Computed values

DFT-PBEsol predicts that the (101) surface of V3Mo2Rh (P4/mmm) (11.5 Å film) has an E_vac − E_F of 3.76 eV.
r2SCAN+SOC gives NiPtAuZn (P4/mmm) (1 + 1 superlattice) a DOS near E_F (about ±0.4 eV) of 0.705 states/eV per atom, a maximum local spin moment of 0.550 Bohr magnetons and a magnitude of the largest atomic orbital magnetic moment of 0.025 Bohr magnetons.
r2SCAN+rVV10 predicts that triclinic C₂₆H₂₄N₂NiO₂S₄ (P-1) has an elastic stiffness C11 of 17.3 GPa, an elastic stiffness C12 of 8.1 GPa, an elastic stiffness C13 of 10.7 GPa, an elastic stiffness C22 of 18.6 GPa, an elastic stiffness C23 of 12.0 GPa and an elastic stiffness C33 of 23.0 GPa.
DFT-r2SCAN gives cubic IrRhZrMg (F-43m) a computed band gap of 0.00 eV.
DFT-r2SCAN gives orthorhombic IrRu₃O₈ (Immm) an ω_p of 2.55 eV, an RMS Fermi velocity of 2.55 ×10⁵ m/s, a ρ_0 × λ of 21.8 ×10⁻¹⁶ Ω m², a minimum plasma frequency of 2.36 eV, a maximum plasma frequency of 2.70 eV and a product of bulk resistivity and mean free path (ρ_0λ) along the optimal axis of 20.1 ×10⁻¹⁶ Ω m².
r2SCAN with spin–orbit coupling predicts that tetragonal Ga₂Rh₄NiFe (P4/mmm) has an orbital contribution to the Ni magnetic moment with spins oriented along the c axis of 0.076 Bohr magnetons and an orbital contribution to the Ni magnetic moment with spins oriented along the a axis of 0.064 Bohr magnetons.
DFT-PBEsol predicts that the neutral F interstitial in monoclinic AlGa₅As₅Sb (Pm) (24-atom cell) has a computed gap between the highest occupied and lowest unoccupied levels of 0.000 eV.
Meep, on r2SCAN+U with the gap of HSE06 gives VMoO5F (P31m) an extinction ratio of the wire grid at 248 nm of 36.3 dB and a transmittance of the wire-grid polariser at a wavelength of 248 nm of 38 %.
r2SCAN+rVV10 with HSE06 band edges gives P-42m AgIn₅Se₈(001) with a Fm-3m MgO(100) overlayer a valence band discontinuity ΔE_v (positive if higher in MgO) of -0.515 eV and a conduction band discontinuity ΔE_c (positive if higher in MgO) of 5.00 eV.
r2SCAN+rVV10 predicts that P2₁ HfZrO₄(001) [ferroelectric hafnia (100)]/R-3c RhF₃(01-12) has a work of separation per unit area of 2.39 J m-2, a minimum interfacial distance of 2.00 Å and an interface dipole potential of -0.74 eV.
PET-OMAD-S (machine-learned potential) gives CdHg3STe3 (Pmm2) a G_H of 11.19 GPa, a polycrystalline Young's modulus (Hill) of 30.91 GPa, a Voigt-Reuss-Hill Poisson ratio ν_VRH of 0.381, a longitudinal sound speed in the polycrystalline material of 2.816 km s⁻¹, a transverse wave speed c_T in a polycrystalline solid of 1.234 km s⁻¹ and a θ_D from elastic constants of 130.8 K.
DFT-r2SCAN gives hexagonal Al₂CaP₂ (P6₃/mmc) a volume of 21.3 Å³/atom.
r2SCAN+U predicts that Ni2FeTaO6 (R3) has a shear modulus of 83.6 GPa, an E of 220 GPa, a Poisson's ratio of 0.32, a volumetric mass density of 7.14 g/cc, a bulk modulus B of 199 GPa and a universal anisotropy of 0.04.
DFT-r2SCAN gives NbMo2C (Cmcm) (on the lattice of NbV2C) a lowest zone-center optical phonon frequency (negative if imaginary) of 171.2 cm^-1.
DFT-r2SCAN gives CaGa4Al (P6/mmm) an unscreened plasma energy of the conduction electrons of 7.63 eV, a lowest unscreened intraband plasma energy over electric-field directions of 5.16 eV, a lowest plasmon frequency of 13.60 eV, a Q_LSP (−ε′/ε″) at 633 nm of 0.71, an opaque-surface solar absorptance α_sol of 23 % and a luminous transmittance of a 10 nm thick film of 13 %.
DFT-r2SCAN predicts that filled skutterudite Fe₄YbP₁₂ has a Re(ε) at 633 nm of 21 and a dielectric loss factor ε″ at 633 nm wavelength of 8.0.
r2SCAN shifted to the HSE06 gap gives monoclinic Cu₂Y₂O₅ (C2/m) a long-wavelength refractive index of 2.27, an electronic dielectric constant of 5.18, a refractive index n (λ = 589 nm) of 2.44, a birefringence Δn at long wavelengths of 0.701, an optical anisotropy Δn (589 nm) of 0.956 and an Abbe coefficient of 8.7.
DFT-r2SCAN gives triclinic Al₂Au₈Mn (P-1) a volume of 17.3 Å³/atom.
QSGW gives AlN (Fm-3m) (-3% biaxial strain in the (110) plane) a computed band gap of 6.61 eV. As measured, unstrained AlN (wurtzite, P63mc) has a band gap of 6.2 eV (298 K).
DFT-r2SCAN gives tetragonal Ag₃NiY₄ (P4/mmm) a volume of 22.6 Å³/atom.
rev-vdW-DF2 gives NbW3 (Immm) (at 6 GPa) a DOS near E_F (about ±0.2 eV) of 0.390 states/eV per atom and an avg. Fermi velocity v_F of 7.925 10⁵ m/s.
DFT-r2SCAN predicts that rhombohedral NpPa₆N₁₂ (R-3) has an average on-site force constant of Pa of 339 N/m, an average on-site force constant of Np of 493 N/m and an average on-site force constant of N of 169 N/m.
DFT-PBEsol predicts that cubic ZrSr₆O₈ (Fm-3m) (+4.5% uniaxial strain along [111]) has an energy relative to the unstrained structure of 15.14 meV/atom and a longitudinal stress in uniaxial tension (+) or compression (−) of 6.441 GPa.
revPBE+D3 gives spinel Fe₂MnO₄ (remark: D3 may have made this false) a formation energy per atom of -1.33 eV atom⁻¹. When it is measured, the formation enthalpy is -1226 kJ/mol (cubic, 298 K).